Simulation summary

Formula; Space group; Case; Theory; Remark; Result
aluminium oxide; -; Pd diffusing interstitially, corundum, 2+ charge state, unpaired electrons: 2; RPA+ on r2SCAN's orbitals; "If the spin changes on the way, to 0 unpaired electrons, the barrier in r2SCAN could be as low as 2.42 eV; If the spin changes on the way, to 0 unpaired electrons, the barrier in HSE06 could be as low as 2.41 eV; this method missed its lab check"; energy barrier for migration in three dimensions 3.16 eV
La2Sn2O7; Fd-3m; O migration by the vacancy mechanism, charge: -2, path: the easiest; r2SCAN on a learned potential's paths; -; migration energy 0.74 eV
titania; -; Ge diffusing interstitially, anatase, 4+ charge state; r2SCAN; this method missed its lab check; energy barrier for migration in three dimensions 1.33 eV
BAs; -; Zn migration by the interstitial mechanism, zinc-blende, charge +2; RPA+ on r2SCAN's orbitals; this method missed its lab check; energy barrier for migration in three dimensions 1.43 eV
LiTaO3; R3c; Fe migration by the interstitial mechanism, rhombohedral, charge +3, unpaired electrons: 5; r2SCAN; If the spin changes on the way, to 3 unpaired electrons, the barrier in r2SCAN could be as low as 2.51 eV; 3D migration energy barrier E_m 2.63 eV
tetragonal cerium dicarbide; -; C diffusing interstitially, path: the easiest; r2SCAN on a learned potential's paths; -; migration energy 0.37 eV
ordered TiGe0.25Si0.75; P21/m, monoclinic; migration of the Si vacancy, path: the easiest; r2SCAN on a learned potential's paths; -; migration energy 1.17 eV
aluminium nitride; -; Au diffusing interstitially, wurtzite, 1- charge state; RPA+ on r2SCAN's orbitals; this method missed its lab check; diffusion barrier in the (0 0 1) plane 0.55 eV
scandium(III) oxide; Ia-3, cubic; Br diffusing interstitially, bixbyite, 1- charge state; r2SCAN; In r2SCAN a form with the displaced host atom further from the guest, or the host further rearranged, lies up to 1.2 eV below the lowest compact form; 3D migration energy barrier E_m 1.66 eV
gallia; -; Ga-vacancy-assisted migration of Ga-site Zr, β-phase, 2- charge state; RPA+ on r2SCAN's orbitals; "r2SCAN's barrier changed by -0.36 eV from the smaller supercell to the larger, so it may not be converged in the cell's size; this method missed its lab check"; [0 1 0] migration barrier 2.23 eV
indium(III) phosphide; F-43m, cubic; Sn diffusing interstitially, zinc-blende, 2+ charge state; HSE06; -; 3D migration energy barrier E_m 0.96 eV
lanthanum(III) oxide; -; Au diffusing interstitially, hexagonal, 1- charge state; RPA+ on r2SCAN's orbitals; "In r2SCAN a form with the displaced host atom further from the guest, or the host further rearranged, lies up to 0.2 eV below the lowest compact form; this method missed its lab check"; diffusion barrier in the (0 0 1) plane 0.98 eV
molybdenum; Im-3m, cubic; Mo-vacancy-assisted migration of Mo-site Ga, bcc; r2SCAN; -; "3D migration energy barrier E_m 1.61 eV; highest transition state energy for dopant hopping 0.45 eV; Q (diffusion) 4.38 eV; energy of vacancy formation 3.07 eV; binding energy between a solute atom and a vacancy (positive if favourable) 0.30 eV"
elemental silicon; -; Sn diffusing interstitially, diamond-cubic, neutral charge state; HSE06; In r2SCAN a form with the displaced host atom further from the guest, or the host further rearranged, lies up to 0.1 eV below the lowest compact form; energy barrier for migration in three dimensions 0.61 eV
HfO2; -; Ni migration by the interstitial mechanism, monoclinic, charge +2; HSE06; "At the highest saddle the closed shell isn't the lowest electronic state; If the spin changes on the way, to 2 unpaired electrons, the barrier in r2SCAN could be as low as 3.27 eV; If the spin changes on the way, to 2 unpaired electrons, the barrier in HSE06 could be as low as 3.10 eV; this method missed its lab check"; diffusion barrier in the (1 0 0) plane 3.91 eV
zinc(II) selenide; F-43m, cubic; Zn-vacancy-assisted migration of Zn-site Al, zinc-blende, 1- charge state; r2SCAN; -; "3D migration energy barrier E_m 1.54 eV; highest transition state energy for dopant hopping 1.54 eV"
Sc5Gd3O12; Ia-3d, cubic; migration of the Gd vacancy, ion charge: 3, path: the easiest; HSE06 on a learned potential's paths; -; migration energy 2.63 eV
LaAlO3; R-3c; S migration by the interstitial mechanism, rhombohedral, charge -2; HSE06; -; 3D migration energy barrier E_m 2.22 eV
boron nitride; -; K diffusing interstitially, zinc-blende, 1+ charge state; r2SCAN; this method missed its lab check; energy barrier for migration in three dimensions 1.49 eV
SnO2; -; La migration by the vacancy mechanism, rutile, on Sn's site, paired with a vacancy of Sn, charge -5; RPA+ on r2SCAN's orbitals; "The guest and the vacancy have formal charges of one sign, so they may repel, and be kept together only by the definition; this method missed its lab check"; [0 0 1] migration barrier 3.61 eV
indium gallium zinc oxide; P2/m, monoclinic; B diffusing interstitially, ordered crystalline, 3+ charge state; r2SCAN; -; "[0 1 0] migration barrier 1.33 eV; (0 0 1) in-plane migration barrier (upper bound) 1.60 eV; upper bound for the barrier height of long-range 3-D migration 4.15 eV"
ordered CuInSe1.5S0.5; C2, monoclinic; Cu diffusing interstitially, ion charge: 1, path: the easiest; r2SCAN on a learned potential's paths; -; migration energy 0.17 eV
Pd3P2S8; P-3m1; Pd migration by the vacancy mechanism, charge: 2, path: the easiest; HSE06 on a learned potential's paths; -; migration energy 1.54 eV
disodium selenite; P21/c, monoclinic; migration of the Na vacancy, ion charge: 1, path: the easiest; r2SCAN on a learned potential's paths; -; migration energy 0.47 eV
GaSb; F-43m; Hf migration by the interstitial mechanism, zinc-blende, charge +2, unpaired electrons: 2; r2SCAN; If the spin changes on the way, to 0 unpaired electrons, the barrier in r2SCAN could be as low as 1.38 eV; 3D migration energy barrier E_m 1.60 eV
bixbyite indium sesquioxide; -; migration of the In vacancy, ion charge: 3, path: the easiest; HSE06 on a learned potential's paths; -; migration energy 2.02 eV
gallium(III) arsenide; F-43m, cubic; Ar diffusing interstitially, zinc-blende, neutral charge state; HSE06; -; 3D migration energy barrier E_m 1.07 eV
zirconium oxide; P42/nmc, tetragonal; B diffusing interstitially, tetragonal, 3+ charge state; r2SCAN; With this defect the whole of the smaller supercell can distort from the tetragonal structure, and fall in r2SCAN by 0.2 eV; "migration energy in the (0 0 1) plane 1.14 eV; upper bound for the barrier height of long-range 3-D migration 1.94 eV"
cubic SrTiO3; Pm-3m; O migration by the vacancy mechanism, charge: -2, path: the easiest; r2SCAN on a learned potential's paths; -; migration energy 0.49 eV
ordered Hf0.5Zr0.5O2; -; Cu diffusing interstitially, ordered ferroelectric, 1+ charge state; r2SCAN; this method missed its lab check; [1 0 0] migration barrier 1.08 eV
yttrium(III) oxide; Ia-3, cubic; Pt diffusing interstitially, bixbyite, 2+ charge state; HSE06; -; 3D migration energy barrier E_m 1.47 eV
silicon dioxide; -; Zn diffusing interstitially, α-quartz, neutral charge state; HSE06; this method missed its lab check; [0 0 1] migration barrier 0.08 eV